- TaTe6Zr2 in C2/m: r²SCAN+rVV10 electrons per atom (filled shells, Te 5p) 4.3, band centre from the Fermi level (filled shells, Te 5p) -3.00 eV
- C11H20AuClN4O in P-1: r²SCAN+rVV10 electrons per atom (filled shells, C 2p) 2.9, band centre from the valence band top (filled shells, C 2p) -5.20 eV, electrons per atom (filled shells, O 2p) 4.8, band centre from the valence band top (filled shells, O 2p) -3.71 eV, electrons per atom (filled shells, Cl 3p) 5.7, band centre from the valence band top (filled shells, Cl 3p) -0.73 eV
- IrSc6Te2 in P-62m: r²SCAN electrons per atom (filled shells, Te 5p) 4.6, band centre from the Fermi level (filled shells, Te 5p) -4.66 eV
- Ni5PdTe8 in F-43m: r²SCAN electrons per atom (filled shells, Te 5p) 4.2, band centre from the Fermi level (filled shells, Te 5p) -3.84 eV
- Cl2F3HRb6 in C2/m: r²SCAN+rVV10 electrons per atom (filled shells, Rb 4p) 6.0, band centre from the valence band top (filled shells, Rb 4p) -10.27 eV, electrons per atom (filled shells, H 1s) 1.6, band centre from the valence band top (filled shells, H 1s) -0.16 eV, electrons per atom (filled shells, Cl 3p) 5.8, band centre from the valence band top (filled shells, Cl 3p) -2.44 eV
- Br6PoRb2 in I4/m: r²SCAN+rVV10 electrons per atom (filled shells, Rb 4p) 6.0, band centre from the valence band top (filled shells, Rb 4p) -9.36 eV, electrons per atom (filled shells, Po 6p) 2.7, electrons per atom (filled shells, Br 4p) 5.5, band centre from the valence band top (filled shells, Br 4p) -1.28 eV
- PaPo4Rb3 in Cmmm: r²SCAN+rVV10 electrons per atom (filled shells, Rb 4p) 6.0, band centre from the valence band top (filled shells, Rb 4p) -11.25 eV, electrons per atom (filled shells, Pa 6d) 2.7, band centre from the valence band top (filled shells, Pa 6d) -2.67 eV, electrons per atom (filled shells, Pa 5f) 1.7, band centre from the valence band top (filled shells, Pa 5f) -0.91 eV
- C10H20Br2GeS4 in P2/c: r²SCAN+rVV10 electrons per atom (filled shells, S 3p) 4.1, electrons per atom (filled shells, Br 4p) 5.4, band centre from the valence band top (filled shells, Br 4p) -2.35 eV
- Ag7Ge in Fm-3m: r²SCAN electrons per atom (filled shells, Ag 4d) 9.9, band centre from the Fermi level (filled shells, Ag 4d) -4.89 eV, electrons per atom (filled shells, Ge 4s) 1.8, band centre from the Fermi level (filled shells, Ge 4s) -8.34 eV, electrons per atom (filled shells, Ge 4p) 3.2, band centre from the Fermi level (filled shells, Ge 4p) -3.42 eV
- C14H15NO2S2 in P21: r²SCAN+rVV10 electrons per atom (filled shells, N 2p) 3.9, band centre from the valence band top (filled shells, N 2p) -3.09 eV, electrons per atom (filled shells, S 3p) 2.2, band centre from the valence band top (filled shells, S 3p) -6.05 eV
- LaMg4 in I4/m: r²SCAN electrons per atom (filled shells, La 5d) 3.4, band centre from the Fermi level (filled shells, La 5d) -1.38 eV, electrons per atom (filled shells, La 4f) 0.1, band centre from the Fermi level (filled shells, La 4f) -0.82 eV
- Nb14SbTa in P4/mmm: r²SCAN electrons per atom (filled shells, Ta 5d) 3.9, band centre from the Fermi level (filled shells, Ta 5d) -1.75 eV, electrons per atom (filled shells, Nb 4d) 4.3, band centre from the Fermi level (filled shells, Nb 4d) -1.72 eV, electrons per atom (filled shells, Sb 5s) 1.4, band centre from the Fermi level (filled shells, Sb 5s) -10.79 eV
- Ge2La2Ni in C2/m: r²SCAN electrons per atom (filled shells, Ge 4s) 1.4, band centre from the Fermi level (filled shells, Ge 4s) -8.34 eV, electrons per atom (filled shells, Ge 4p) 2.9, band centre from the Fermi level (filled shells, Ge 4p) -2.31 eV
- lithium magnesium alanate in P21/c: r²SCAN electrons per atom (filled shells, Al 3p) 1.7, band centre from the valence band top (filled shells, Al 3p) -1.22 eV, electrons per atom (filled shells, H 1s) 1.3, band centre from the valence band top (filled shells, H 1s) -1.67 eV
- titanium arsenide in P63/mmc: r²SCAN electrons per atom (filled shells, Ti 3d) 2.9, band centre from the Fermi level (filled shells, Ti 3d) -2.51 eV, electrons per atom (filled shells, As 4s) 1.6, band centre from the Fermi level (filled shells, As 4s) -11.69 eV, electrons per atom (filled shells, As 4p) 3.9, band centre from the Fermi level (filled shells, As 4p) -3.77 eV
- MoN3Y in P21/m: r²SCAN electrons per atom (filled shells, Y 4d) 1.3, band centre from the valence band top (filled shells, Y 4d) -2.66 eV, electrons per atom (filled shells, Mo 4d) 3.7, band centre from the valence band top (filled shells, Mo 4d) -3.90 eV, electrons per atom (filled shells, N 2p) 4.0, band centre from the valence band top (filled shells, N 2p) -2.46 eV